First-principles data

According to r²SCAN, CaAgNa₂F₆ (P1) has a density of states effective mass for electrons of 11 m_e, an effective conduction band density of states (300 K) of 9.4e+20 cm^-3, an energy of the next same-spin conduction band above the lowest conduction band of 3.88 eV, a separation between the spin-up and spin-down conduction band minima of 3.83 eV, a hole effective mass m_p* of 14 m_e and a DOS effective mass m*_DOS (holes) of 13 m_e. According to r²SCAN, Ru₂Zr₃Sc₂ (C2/m) has a compression modulus of 101 GPa.